r²SCAN+rVV10 predicts that a disordered solid solution of CdSn0.65Si0.35As2 in I-42d, #122 has a mixing energy of 8.7 meV/atom, an interaction parameter of 0.152 eV per shared site, a density of 5.49 g/cm³ and a volume above Vegard's law of -0.1 %.

r²SCAN gives a disordered solid solution of Sr(Bi0.25Sb0.75)2O6 in P-31m, #162 a mixing energy of 3.6 meV/atom, an interaction parameter of 0.087 eV per shared site, a density of 5.83 g/cm³ and a volume above Vegard's law of 0.0 %.